Calculated properties

ordered Ge0.1875Si0.8125 in P1, No. 1, p-type carriers
functional: HSE06+SOC
Seebeck coefficient S at T = 900 K and doping concentration 1e+18 cm⁻³: 612 μV K⁻¹
Seebeck coefficient S at T = 900 K and doping concentration 1e+19 cm⁻³: 446 μV K⁻¹
Seebeck coefficient S at T = 900 K and doping concentration 1e+20 cm⁻³: 252 μV K⁻¹
Seebeck coefficient S at T = 900 K and doping concentration 1e+21 cm⁻³: 83 μV K⁻¹

MnFeV4O12 in C2
functional: r²SCAN+U and HSE06
stiffness coefficient c44: 22.0 GPa
stiffness coefficient c55: 29.4 GPa
stiffness coefficient c66: 18.3 GPa
stiffness coefficient c15: -2.9 GPa
stiffness coefficient c25: -6.2 GPa
stiffness coefficient c35: -1.3 GPa

La2TiRh4As3 in P-4m2
functional: r2SCAN
E_form: -1.06 eV atom⁻¹

NiZn2Si2 in C2/m, No. 12
functional: r2SCAN
resistivity–mean free path product along the worst axis: 24.6 ×10⁻¹⁶ Ω m²

Cu2O in Pn-3m, No. 224, substitutional Zn impurity at the Cu site paired with a substitutional Mg impurity at the Cu site
functional: HSE06
remark: the host may rearrange around Mg_Cu–Zn_Cu(0); shallow levels aren't counted
lowest stable q: 0 e

Cs2Cu3IrF12 in R-3m
functional: r²SCAN+U
E_form: -2.17 eV atom⁻¹

BaSiP2 in C2/c, No. 15
functional: r²SCAN+rVV10
shear modulus G: 34 GPa
Young's modulus E: 86 GPa

Ra3ZnGe2O8 in P-3m1, No. 164
functional: r2SCAN
O 2p orbital occupancy per atom: 5.2
mean energy of the filled oxygen 2p states measured from the valence band edge: -1.54 eV

SrLaInO4 in Pca2_1, No. 29, missing O atom, Wyckoff position 4a at (0.03, 0.46, 0.78), chemical potentials most favourable to the defect
functional: r²SCAN with HSE06 band edges
remark: further charges may be stable
ΔE_f(q = +2) with the Fermi energy at the VBM: -3.55 eV
ΔE_f(q = +1) with the Fermi energy at the VBM: -1.09 eV
ΔE_f(q = 0) with the Fermi energy at the VBM: 1.61 eV

Cr2Rh3Ir3 in Pmmm, No. 47
functional: r2SCAN
electric field gradient V_zz at Cr: -0.52 ×10²¹ V/m²
asymmetry parameter of the electric field gradient at Cr: 0.89
abs(C_Q) for Cr: 1.88 MHz
highest Cr NQR frequency: 1.06 MHz

Cu4AuIn in F-43m
functional: r2SCAN
first-neighbor distance r(Cu–Cu): 2.46 Å
nearest-neighbour bond length d(Cu–Au): 2.88 Å
nearest-neighbour bond length d(Cu–In): 2.88 Å

Zr4CuP in P4/mcc, No. 124, (100) surface, terminated by half a layer of Cu over Zr
functional: r2SCAN
outward shift δz of outer Cu atoms with respect to mid-slab: -0.07 Å

B3AlP3Sb in Cm, No. 8
functional: r2SCAN
lowest zone-center optical phonon frequency (negative if imaginary): 117.6 cm-1

rhombohedral SnSb2Te4(0001)/t-ZrO2(101) interface
functional: r²SCAN+rVV10
interfacial work of separation: 0.326 J m-2
shortest nearest-neighbour distance across the interface: 3.21 Å
interface dipole barrier: -0.118 eV

Fe(OH)2 in P-3m1
functional: r²SCAN+U+rVV10
compression modulus: 64 GPa

KInBrCl in P4mm, No. 99
functional: HSE06
calculated bandgap energy: 2.05 eV